Simulation summary

CoGaSn [F-43m]
functional: DFT-LDA
volume of the conventional unit cell: 194.8 Å³
number of atoms in the cell: 12

ZnHg2Te3 [Imm2, No. 44]
functional: Stillinger-Weber (force field)
volume of the conventional unit cell (Z = 2): 381.8 Å³
volume per atom: 31.81 Å³

rock salt LiCl
functional: SCAN
volume of the conventional unit cell: 133.5 Å³
number of atoms in the cell: 8

Si6GeC5 [C2, No. 5]
functional: PET-OMat-S (machine-learned potential)
volume of the conventional unit cell (24 atoms): 293.8 Å³

MoSnN [P-3, No. 147]
functional: r²SCAN+rVV10
volume of the conventional unit cell (72 atoms): 1431 Å³
volume per atom: 19.88 Å³

SnPdK2Se4 [I4/mcm, No. 140]
functional: r²SCAN
volume of the conventional unit cell: 893.4 Å³
number of formula units Z: 4

HfSn2O6 [P-31m]
functional: SevenNet-l3i5 (machine-learned potential)
volume of the conventional unit cell: 112.0 Å³
number of formula units Z: 1

Pb3Sn3S5Se [Cm]
functional: GGA-PBEsol
volume of the conventional unit cell (Z = 2): 605.4 Å³